First-principles data

At the r2SCAN level, rhombohedral DyNi2Si (space group R-3m, rhombohedral) shows a K0 of 126 GPa.

According to PBEsol, tetragonal TiV2Si2 (space group P4/mbm, tetragonal) has an E_form of -0.67 eV/atom.